First-principles data

Na2LaAtO6 (space group R-3)
functional: r2SCAN meta-GGA
mean Bader effective charge Q_B of Na: 0.89 e
mean Bader effective charge Q_B of La: 2.21 e
mean Bader effective charge Q_B of At: 3.35 e
mean Bader effective charge Q_B of O: -1.22 e